DFT results

C$_4$H$_6$O$_2$Se$_2$ (space group P$\bar{1}$, triclinic) by r2SCAN+D3(BJ) -> unit cell volume 318.6 Å³, number of atoms in the cell 28, volume per atom 11.38 Å³
Zn2Be5Se2I10 (space group P1) by r2SCAN -> unit cell volume (19 atoms) 571.3 Å³
lead carbonate (PbCO$_3$) (space group Pmmn, orthorhombic) by PBEsol -> conventional cell volume (Z = 2) 121.9 Å³, volume per atom 12.19 Å³
double perovskite CoFeLa$_2$O$_6$ (space group R$\bar{3}$, rhombohedral) by r2SCAN -> conventional cell volume (hexagonal axes) 344.3 Å³, number of atoms in the cell 30
Rh$_2$MgY$_6$ (space group Immm, orthorhombic) by r2SCAN -> unit cell volume 955.1 Å³, number of atoms in the cell 36
ZnBa$_2$O$_2$Te (space group P4/mmm, tetragonal) by r2SCAN -> volume of the unit cell 133.4 Å³, number of formula units Z 1, volume per atom 22.23 Å³
rock-salt lead selenide by PET-OMat-S (machine-learned potential) -> cell volume (Z = 4) 240.3 Å³
NdPt3Si2 (space group Imma) by PBEsol -> cell volume V (Z = 4) 408.0 Å³
In2AlPAs2 (space group I-4m2) by PBEsol -> cell volume V 304.7 Å³, number of atoms in the cell 12
Ga$_3$TiSi$_2$ (space group P6$_3$22, hexagonal) by r2SCAN -> conventional cell volume (12 atoms) 183.4 Å³, volume per atom 15.28 Å³
cobalt monoboride (CoB) (space group Cmcm, orthorhombic) by r2SCAN -> cell volume V (8 atoms) 61.00 Å³
CuRu$_2$Hf$_3$ (space group P4/mmm, tetragonal) by PBEsol -> unit-cell volume (6 atoms) 99.01 Å³